defect chalcopyrite HgAl2Se4 [I-4], Mg on Al's site, site 2c at 0 0.5 0.25
functional: r²SCAN with HSE06 band edges
unpaired-spin count for q = +3: 0.00
unpaired-spin count for q = 0: 1
unpaired-spin count for q = -1: 0.00

ordered ZnSe<sub>0.5</sub>S<sub>0.5</sub> [R3m], Se antisite on the Zn site, 3a (0, 0, 0)
functional: r²SCAN with HSE06 band edges
remark: further charges may be stable
unpaired-spin count for q = +2: 0.00
unpaired-spin count for q = +1: 1
unpaired-spin count for q = 0: 0.00
unpaired-spin count for q = -2: 0.00

SiB<sub>3</sub> [Imma], vacant Si site, Wyckoff position 8h (0, 0.15, 0.0)
functional: r²SCAN with HSE06 band edges
remark: further charges may be stable
unpaired-spin count for q = 0: 0.00
unpaired-spin count for q = -1: 1

SrCuSbOSe<sub>2</sub> [P2<sub>1</sub>/m], Cu-site vanadium
functional: r²SCAN with HSE06 band edges
remark: further charges may be stable
unpaired-spin count for q = -4: 4

Li<sub>2</sub>Mg<sub>2</sub>P<sub>3</sub>O<sub>9</sub>N [P2<sub>1</sub>3], vacant O site, 12b site (0.01, 0.89, 0.21)
functional: r²SCAN with HSE06 band edges
remark: further charges may be stable
unpaired-spin count for q = +2: 0.00
unpaired-spin count for q = 0: 0.00
unpaired-spin count for q = -1: 1
unpaired-spin count for q = -2: 0.00

ZnAlPSe [R3m], vacant P site
functional: r²SCAN with HSE06 band edges
remark: further charges may be stable
unpaired-spin count for q = +3: 0.00
unpaired-spin count for q = +1: 0.00
unpaired-spin count for q = 0: 1
unpaired-spin count for q = -1: 0.00
unpaired-spin count for q = -2: 1
unpaired-spin count for q = -3: 0.00

ordered GeTe<sub>0.875</sub>Se<sub>0.125</sub> [R3m], Ge-site As, 3a (0, 0, 0.5)
functional: r²SCAN+rVV10 with HSE06 band edges
unpaired-spin count for q = +1: 0.00
unpaired-spin count for q = 0: 1

B1 KH, K-site Sr
functional: r²SCAN with HSE06 band edges
unpaired-spin count for q = +1: 0.00
unpaired-spin count for q = 0: 1

NaBa<sub>4</sub>Sb<sub>3</sub>O<sub>12</sub> [Im-3m], O-site F, 12e Wyckoff site, (x, y, z) = (0.27, 0, 0)
functional: r²SCAN with HSE06 band edges
unpaired-spin count for q = +1: 0.00
unpaired-spin count for q = 0: 1
unpaired-spin count for q = -1: 0.00

B1 MgO, Mg-site La
functional: r²SCAN with HSE06 band edges
remark: further charges may be stable
unpaired-spin count for q = +1: 0.00
unpaired-spin count for q = 0: 1

stannite-type Cu<sub>2</sub>CdSnS<sub>4</sub>, Cd-site Eu
functional: r²SCAN with HSE06 band edges
unpaired-spin count for q = 0: 7

IrSbTe [P213], Ir vacancy
functional: r²SCAN with HSE06 band edges
unpaired-spin count for q = 0: 1
unpaired-spin count for q = -1: 0.00
unpaired-spin count for q = -2: 1

chalcopyrite BeSiAs<sub>2</sub> [I-42d], Si-site P
functional: r²SCAN with HSE06 band edges
unpaired-spin count for q = +1: 0.00
unpaired-spin count for q = 0: 1

ZrW<sub>2</sub>O<sub>8</sub> [P2<sub>1</sub>3], O-site F, 4a (0.48, 0.48, 0.48)
functional: r²SCAN with HSE06 band edges
unpaired-spin count for q = +1: 0.00
unpaired-spin count for q = 0: 1

Pd(IO<sub>3</sub>)<sub>2</sub> [Pbca], O-site F, Wyckoff position 8c at (0.24, 0.72, 0.29)
functional: r²SCAN+rVV10 with HSE06 band edges
unpaired-spin count for q = +1: 0.00
unpaired-spin count for q = 0: 1
unpaired-spin count for q = -1: 0.00

Cu<sub>3</sub>NbSe<sub>2</sub>S<sub>2</sub> [Cmm2], Nb-site W
functional: r²SCAN with HSE06 band edges
remark: further charges may be stable
unpaired-spin count for q = +1: 0.00
unpaired-spin count for q = 0: 1